Within LDA, NaBiS₂ (space group No. 123) is found to have a unit cell volume (4 atoms) of 88.06 Å³.
PbNbP₂O₈ (space group No. 12) was studied in WC, where its unit cell volume (Z = 2) equals 327.0 Å³.
HgGaSTe (space group P-3m1) was studied in HSE06+D3(BJ), where its unit cell volume equals 192.2 Å³, its number of formula units Z equals 2 and its volume per atom equals 24.03 Å³.
CO₂ (space group No. 136) was studied in HSE06+D3 (remark: doubtful: two programs disagree under rVV10), where its unit cell volume (Z = 2) equals 90.62 Å³.